{"compound": "Cs2SnZn2Te4", "space_group": "#12", "method": "PET-MAD-S 1.6 (machine-learned potential)", "unit cell volume [Å³]": 651.6, "number of atoms in the cell": 18}
{"compound": "oxygen difluoride", "space_group": "#41", "method": "r²SCANh", "volume of the conventional unit cell (Z = 4) [Å³]": 186.0}
{"compound": "KNaBeBr4", "space_group": "P21/m", "method": "r²SCAN+rVV10", "unit cell volume (Z = 2) [Å³]": 388.9}
{"compound": "Fe4Al3", "space_group": "I4/mmm", "method": "r²SCAN+rVV10", "unit-cell volume (14 atoms) [Å³]": 176.7}
{"compound": "CdGaAsPo", "space_group": "#156", "method": "r²SCAN", "cell volume [Å³]": 119.0, "number of atoms in the cell": 4}
{"compound": "CdHg4Se5", "space_group": "#119", "method": "Stillinger-Weber (force field)", "unit cell volume [Å³]": 561.1, "number of atoms in the cell": 20}
{"compound": "cubanite (CuFe2S3)", "space_group": "Pnma", "method": "PBE+U", "cell volume [Å³]": 483.1, "number of formula units Z": 4}
{"compound": "selenium monoxide", "space_group": "#42", "method": "r²SCAN+rVV10", "unit-cell volume (Z = 4) [Å³]": 127.1}
{"compound": "RbCeBeSe3", "space_group": "#11", "method": "r²SCAN+rVV10", "unit-cell volume [Å³]": 360.6, "number of formula units Z": 2, "volume per atom [Å³]": 30.05}
{"compound": "AuInO2", "space_group": "#194", "method": "r²SCAN", "cell volume V [Å³]": 118.0, "number of formula units Z": 2, "volume per atom [Å³]": 14.75}
{"compound": "Zn3W3O8", "space_group": "R-3m", "method": "r²SCAN", "cell volume (hexagonal axes) [Å³]": 929.9, "number of atoms in the cell": 84}
{"compound": "Sr2Pd4P3", "space_group": "#119", "method": "r²SCAN", "unit cell volume (18 atoms) [Å³]": 342.7, "volume per atom [Å³]": 19.04}
{"compound": "VCr5Mo", "space_group": "#11", "method": "MACE-MPA-0 (machine-learned potential)", "volume of the conventional unit cell [Å³]": 177.4, "number of atoms in the cell": 14}
{"compound": "ScSiGeTaO8", "space_group": "I-4m2", "method": "GGA-PBEsol", "cell volume [Å³]": 259.3, "number of formula units Z": 2}
{"compound": "TiRu4Al3", "space_group": "Fmmm", "method": "MACE-MPA-0 (machine-learned potential)", "unit cell volume [Å³]": 445.6, "number of formula units Z": 4}
{"compound": "KSbTe2", "space_group": "#166", "method": "PET-OMAD-S+D3(BJ) (machine-learned potential)", "cell volume V (hexagonal axes) [Å³]": 393.5, "number of formula units Z": 3}
{"compound": "YSc2GaN4", "space_group": "P1", "method": "r²SCAN", "cell volume V [Å³]": 95.47, "number of formula units Z": 1}
{"compound": "LaAlCO", "space_group": "#186", "method": "SCAN", "unit cell volume (Z = 2) [Å³]": 122.5}
{"compound": "Mo2AsP", "space_group": "#31", "method": "HSE", "cell volume [Å³]": 120.3, "number of atoms in the cell": 8, "volume per atom [Å³]": 15.03}
{"compound": "HfNb3Si3Ge", "space_group": "#6", "method": "GGA-PBE", "cell volume V (8 atoms) [Å³]": 130.0, "volume per atom [Å³]": 16.25}
{"compound": "Rb2O2", "space_group": "Cmce", "method": "r²SCAN", "volume of the unit cell [Å³]": 352.5, "number of formula units Z": 4}
{"compound": "CsRbO2", "space_group": "#44", "method": "MACE-MPA-0 (machine-learned potential)", "unit cell volume (8 atoms) [Å³]": 207.6}
{"compound": "Cu3Zn", "space_group": "#166", "method": "DFT-LDA", "unit-cell volume (hexagonal axes, 12 atoms) [Å³]": 137.4, "volume per atom [Å³]": 11.45}
{"compound": "BeGeAs2", "space_group": "#160", "method": "SevenNet-l3i5 (machine-learned potential)", "conventional cell volume (hexagonal axes, 12 atoms) [Å³]": 244.8}